Calculated properties

[r2SCAN meta-GGA] ZrMnAl (Imma, #74): C44 = 90.2 GPa, C55 = 85.6 GPa, C66 = 83.3 GPa
[r2SCAN meta-GGA] Ti5FeIr4 (P4/mmm, #123): C11 = 357 GPa, C12 = 107 GPa, C13 = 161 GPa, C33 = 337 GPa, C44 = 80.2 GPa, C66 = 77.2 GPa
[r2SCAN+rVV10] C9H10Br3NO (P-1, #2): C11 = 19.3 GPa, C12 = 7.0 GPa, C13 = 10.0 GPa, C22 = 30.2 GPa, C23 = 6.6 GPa, C33 = 29.3 GPa
[r2SCAN meta-GGA] La2Cu2As3O (P21/m): C46 = -2.3 GPa
[r2SCAN meta-GGA] BaGa2O3S (Imm2, #44): C11 = 136 GPa, C12 = 37.1 GPa, C13 = 46.6 GPa, C22 = 103 GPa, C23 = 48.7 GPa, C33 = 137 GPa
[r2SCAN+rVV10] K2S2 (P-62m): C11 = 38.0 GPa, C12 = 19.3 GPa, C13 = 14.5 GPa, C33 = 30.3 GPa, C44 = 13.6 GPa
[r2SCAN+rVV10] TaTe4 (P4/mcc): C11 = 91.1 GPa, C12 = 24.9 GPa, C13 = 12.1 GPa, C33 = 103 GPa, C44 = 14.5 GPa, C66 = 27.1 GPa
[r2SCAN+rVV10] LaIn2Bi (P4/mmm, #123): C11 = 79.3 GPa, C12 = 47.4 GPa, C13 = 42.4 GPa, C33 = 76.0 GPa, C44 = 32.4 GPa, C66 = 28.0 GPa
[r2SCAN meta-GGA] AuIrS4 (P2/m, #10): C44 = 57.3 GPa, C55 = 31.0 GPa, C66 = 63.5 GPa, C15 = 3.6 GPa, C25 = -19.1 GPa, C35 = -13.1 GPa
[r2SCAN meta-GGA] La3Ge4Si2 (C2/m) (remark: elastically unstable): C46 = 23.6 GPa
[r2SCAN meta-GGA] Y2Sc3Sn4 (P2_1/c, #14): C46 = 4.8 GPa
[r2SCAN+U] Ca2FeNbO6 (P2_1/c, #14): C11 = 283 GPa, C12 = 124 GPa, C13 = 109 GPa, C22 = 299 GPa, C23 = 113 GPa, C33 = 299 GPa
[r2SCAN+U] V2WO6 (P42/mnm): C11 = 309 GPa, C12 = 210 GPa, C13 = 157 GPa, C33 = 373 GPa, C44 = 87.1 GPa, C66 = 229 GPa
[r2SCAN meta-GGA] Ta5In (Cmmm, #65): C11 = 243 GPa, C12 = 98.9 GPa, C13 = 168 GPa, C22 = 297 GPa, C23 = 163 GPa, C33 = 245 GPa
[r2SCAN meta-GGA] Pd3P (Pnma): C11 = 198 GPa, C12 = 146 GPa, C13 = 162 GPa, C22 = 223 GPa, C23 = 109 GPa, C33 = 205 GPa
[r2SCAN meta-GGA] VRh2Cu (Pmmn, #59): C44 = 99.1 GPa, C55 = 5.9 GPa, C66 = 97.1 GPa
[r2SCAN meta-GGA] Y3NiPt2Zn3 (P-62m): C11 = 142 GPa, C12 = 79.8 GPa, C13 = 89.0 GPa, C33 = 146 GPa, C44 = 44.8 GPa
[r2SCAN meta-GGA] Y5RuRh4 (P4/mmm, #123): C11 = 182 GPa, C12 = 90.4 GPa, C13 = 80.8 GPa, C33 = 191 GPa, C44 = 38.6 GPa, C66 = 39.6 GPa
[r2SCAN meta-GGA] EuCoGe3 (I4mm): C11 = 166 GPa, C12 = 52.3 GPa, C13 = 62.3 GPa, C33 = 169 GPa, C44 = 46.8 GPa, C66 = 57.4 GPa
[r2SCAN+U] Co3Mn3V2O16 (P1, #1): C45 = 0.6 GPa, C46 = 0.0 GPa, C56 = -1.0 GPa
[r2SCAN meta-GGA] RbCu4Se3 (P4/mmm, #123): C11 = 78.7 GPa, C12 = 17.2 GPa, C13 = 38.1 GPa, C33 = 57.3 GPa, C44 = 20.1 GPa, C66 = 11.9 GPa
[r2SCAN meta-GGA] La2Mn3IrSi4 (P-4m2, #115): C11 = 191 GPa, C12 = 47.6 GPa, C13 = 67.6 GPa, C33 = 173 GPa, C44 = 85.5 GPa, C66 = 55.5 GPa
[r2SCAN meta-GGA] Ca2YSn9 (P4/mmm): C11 = 80.1 GPa, C12 = 41.0 GPa, C13 = 41.1 GPa, C33 = 80.6 GPa, C44 = 31.6 GPa, C66 = 30.2 GPa
[r2SCAN meta-GGA] Ti8Sn (I4/mmm, #139): C11 = 200 GPa, C12 = 39.6 GPa, C13 = 97.5 GPa, C33 = 131 GPa, C44 = 97.8 GPa, C66 = 10.4 GPa
[r2SCAN meta-GGA] Co8Ga (I4/mmm, #139): C11 = 358 GPa, C12 = 74.9 GPa, C13 = 164 GPa, C33 = 257 GPa, C44 = 143 GPa, C66 = 42.2 GPa
[r2SCAN meta-GGA] Y3Mg3CuAgZn (P-6, #174): C11 = 89.7 GPa, C12 = 39.6 GPa, C13 = 53.9 GPa, C33 = 78.0 GPa, C44 = 43.2 GPa
[r2SCAN+rVV10] Si2Te (Cmcm, #63): C44 = 31.2 GPa, C55 = 16.9 GPa, C66 = 6.1 GPa
[r2SCAN meta-GGA] KVO2(SeO4)·3H2O (P2_1, #4): C44 = 13.3 GPa, C55 = 17.2 GPa, C66 = 17.6 GPa, C15 = -3.8 GPa, C25 = -2.5 GPa, C35 = 3.4 GPa
[r2SCAN meta-GGA] Ti3AlC (Cmcm): C11 = 303 GPa, C12 = 86.3 GPa, C13 = 86.4 GPa, C22 = 237 GPa, C23 = 73.7 GPa, C33 = 323 GPa
[r2SCAN meta-GGA] Mn4GeAs3 (Pmm2, #25): C11 = 120 GPa, C12 = 32.9 GPa, C13 = 53.2 GPa, C22 = 105 GPa, C23 = 33.6 GPa, C33 = 122 GPa
[r2SCAN+rVV10] LaSb3S6 (P2_1/m, #11): C46 = 6.4 GPa
[r2SCAN meta-GGA] Ba4GaSn3 (Pmm2): C44 = 13.6 GPa, C55 = 12.8 GPa, C66 = 30.1 GPa